When Cd2PI in Pmc2_1 is calculated with r2SCAN meta-GGA, the magnetic moment per formula unit is 0.00 μB.
We ran DFT (PBEsol) on MnFe3 in Pmmn and found that its magnetic moment per formula unit is 0.00 μB.
When TlNiF6 in R-3 is calculated with r2SCAN meta-GGA (remark: other calculations of this phase find no net moment), the magnetic moment per formula unit is 1.00 μB.
When CsSc3Bi2Te2 in R-3m is calculated with r2SCAN+rVV10, the magnetic moment per formula unit is 0.00 μB.
We ran r2SCAN meta-GGA on MgBH2F2(BF4) in P1 and found that its magnetic moment per formula unit is 0.00 μB.
We ran AM05 on AlCo3Pt2 in P2/m (remark: another spin order may be lower) and found that its magnetic moment per formula unit is 4.26 μB.
When L12 Pt3Ag in Pm-3m is calculated with r2SCAN meta-GGA, the magnetic moment per formula unit is 0.00 μB.
When MgGa2TiO6 in P-3m1 is calculated with r2SCAN meta-GGA, the magnetic moment per formula unit is 0.00 μB.
When Rh3Cu2Sb in P-3m1 is calculated with r2SCAN meta-GGA, the magnetic moment per formula unit is 0.00 μB.
We ran rMS-RPBEl on CoPd2PtNi4 in P4/mmm (remark: another spin order may be lower) and found that its magnetic moment per formula unit is 5.95 μB.
When ZnS2O7 in P-1 is calculated with DFT (PBE), the magnetic moment per formula unit is 0.00 μB.
We ran r2SCAN meta-GGA on Mg3ZnTe4 in P-43m and found that its magnetic moment per formula unit is 0.00 μB.
When FePtPdNi in Pmmm is calculated with optB86b-vdW, the magnetic moment per formula unit is 4.64 μB.
We ran r2SCAN+rVV10 on CaMg2As2 in P-3m1 and found that its magnetic moment per formula unit is 0.00 μB.
We ran AM05 on TaFe4Cd in F-43m (remark: another spin order may be lower) and found that its magnetic moment per formula unit is 6.48 μB.
We ran r2SCAN meta-GGA on RbBrF6 in R-3m and found that its magnetic moment per formula unit is 0.00 μB.